- tetragonal Cs2HgO2(001)/cubic Ge(100): r2SCAN+rVV10 interface separation energy 0.211 J/m², minimum interfacial distance 3.49 Å, interfacial dipole shift -1.50 eV
- cubic V4SiSe4S4 (#216): r2SCAN+U and PBEsol+U (remark: signs depend on the cell's orientation) piezoelectric coefficient d14 2.5 pC/N, piezoelectric coefficient d16 1.0 pC/N, piezoelectric coefficient d21 1.5 pC/N, piezoelectric coefficient d22 -0.2 pC/N, piezoelectric coefficient d23 -0.9 pC/N, piezoelectric coefficient d25 2.9 pC/N
- AuAg (P-3m1): HSE density of electronic states g(E) within roughly 0.2 eV on either side of the Fermi level 0.236 states/eV per atom, mean Fermi velocity ⟨vF⟩ 14.75 10⁵ m/s
- ZrSn2Se4 (Pbam), at 300 K: r2SCAN+rVV10 lattice contribution to the thermal conductivity parallel to a 0.39 W/m-K, b-direction phonon thermal conductivity kph 0.52 W/m-K, κph ∥ c 2.8 W/m-K
- triclinic C10H22PPt (#2): r2SCAN+rVV10 m*_DOS (electrons) 7.4 m0, conduction band effective density of states Nc at 300 K 5.1e+20 cm^-3, energy distance from the lowest conduction band to the next 0.54 eV, mh 45 m0, hole density-of-states effective mass 18 m0, NV (300 K) 1.9e+21 cm^-3
- Cs2ThF6 (Immm): r²SCAN ΔEf -3.85 eV/atom
- LaMgBi3 (Pbcm): r2SCAN+rVV10 atomic volume 30.0 Å^3/atom
- cubic Au4SnSb (#216): r²SCAN absorption cross section per unit volume of a small sphere in water from 400 to 700 nm 10 μm²/μm³, absorption cross section per unit volume of a small sphere in water from 700 to 1350 nm 5.5 μm²/μm³
- HfRhPtGa (I-4m2): r²SCAN shear modulus 64.9 GPa, Young's modulus of elasticity 176 GPa, lateral contraction ratio ν 0.36, ρ 14.4 g/cm^3, bulk modulus B 206 GPa, universal anisotropy factor AU 2.7
- tetragonal ScHf2AgN (#123): r²SCAN avg. Bader vol. (Sc) 11.1 Å³, avg. Bader vol. (Hf) 16.1 Å³, avg. Bader vol. (Ag) 29.4 Å³, avg. Bader vol. (N) 12.5 Å³
- monoclinic MgNi2Cl6 (#12): r²SCAN (remark: doubtful: it includes the strain energy of another functional's geometry) ΔEf -1.44 eV/atom
- trigonal HgNb2Te4 (#156): r2SCAN+rVV10 D(EF) with spin-orbit interaction 0.28 per eV per atom
- amorphous Zn0.45In0.39W0.16O1.51: r2SCAN+rVV10 (remark: a learned potential made the glass; this method failed its lab check; its conductivities tend to be low) thermal conductivity at 100 K from Allen-Feldman theory 0.410 W/m-K, thermal conductivity at 150 K from Allen-Feldman theory 0.526 W/m-K, thermal conductivity at 200 K from Allen-Feldman theory 0.604 W/m-K, thermal conductivity at 250 K from Allen-Feldman theory 0.657 W/m-K, thermal conductivity at 400 K from Allen-Feldman theory 0.739 W/m-K, thermal conductivity at 500 K from Allen-Feldman theory 0.763 W/m-K
- Hf3AsN (Cmcm): r²SCAN atomic volume 16.0 Å^3/atom
- CsNa2Sb (Pmmn): r2SCAN+rVV10 shifted to the HSE06 gap refractive index n (λ → ∞) 2.60, high-frequency dielectric constant ε∞ 6.74, n(589 nm) 3.22, optical birefringence (λ → ∞) 0.126, Δn(589 nm) 0.395, lowest photon energy with direct absorption coefficient α_dir ≥ 1 μm⁻¹ 1.27 eV
- tetragonal HgBeSe2 (#122), lithium at the mercury position, in the growth that favours it most: r2SCAN with HSE06 band edges (remark: further charges may be stable) ΔEf(q = -1) with the Fermi energy at the VBM 0.80 eV
- orthorhombic BaYAgSe2S (#63): r2SCAN+rVV10 root-mean-square displacement of Ag along one axis at 298 K 0.116 Å, root-mean-square displacement of Ba along one axis at 298 K 0.103 Å, root-mean-square displacement of Y along one axis at 298 K 0.088 Å, root-mean-square displacement of Se along one axis at 298 K 0.094 Å, root-mean-square displacement of S along one axis at 298 K 0.093 Å
- Co4BeSi8 (Pm-3m), double counting: fixed, bands: r2scan, kelvin: 600: r2SCAN+DMFT at 600 K with a fixed double counting, paramagnetic paramagnetic DMFT band gap 0.0 eV, DMFT mass enhancement 1.08, linear specific-heat coefficient γ (DMFT, per f.u.) 5.1 mJ/(mol K²), DMFT long-time local moment along one axis in the paramagnetic state, maximum over sites 0.05 μ_B, largest instantaneous local magnetic moment along one axis from DMFT 1.25 μ_B
- monoclinic Cu2HgSiTe2Se2 (#5), at 300 K: r2SCAN+rVV10 single-grain lattice thermal conductivity κl (a axis, 100 nm grain) 0.84 W/m-K, single-grain lattice thermal conductivity κl (b axis, 100 nm grain) 1.0 W/m-K, single-grain lattice thermal conductivity κl (c axis, 100 nm grain) 1.0 W/m-K
- monoclinic Tl3Mn2ZrSe6 (#12): r2SCAN+rVV10 atomic volume 24.7 Å^3/atom
- monoclinic Hf2ON2 (#13): r²SCAN energy separation between the two highest valence bands 0.00 eV
- Zn3Sb2 (C2/c), no spin: r2SCAN+rVV10 ΔEf -0.01 eV/atom [experiment: Zn3Sb2 (phase not stated): formation enthalpy = -30.5 kJ/mol (298 K)]
- hexagonal SrCuSn (#194): GGA-PBEsol min. optical phonon freq. at Γ (imag. as negative) 57.36 cm⁻¹, phonon-limited in-plane resistivity ρab at 300 K 32.74 micro-ohm cm, 300 K lattice-scattering resistivity along c 222.6 micro-ohm cm, electron-phonon coupling constant λ 0.670, electron mean free path λ (300 K) 4.300 nm
- rhombohedral La2OSeF2 (#166): r²SCAN rms displacement of La along c at 298 K 0.075 Å, r.m.s. amplitude of thermal vibration of La transverse to the c-axis at T = 298 K 0.072 Å, rms displacement of O along c at 298 K 0.084 Å, r.m.s. amplitude of thermal vibration of O transverse to the c-axis at T = 298 K 0.093 Å, rms displacement of Se along c at 298 K 0.078 Å, r.m.s. amplitude of thermal vibration of Se transverse to the c-axis at T = 298 K 0.089 Å